Compound; Space group; Method; Cell volume (Z = 2) [Å³]
GaHfSi2Ti; No. 8; PET-MAD-S 1.6 (machine-learned potential); 159.2